Calculations on S in 1.9 µm of silicon, doped to 2e14 cm⁻³ with VASP (PBE, one k-point) yield a first defect level above the valence band maximum of 0.350 eV and a depth of the last level below the conduction band edge of 0.451 eV.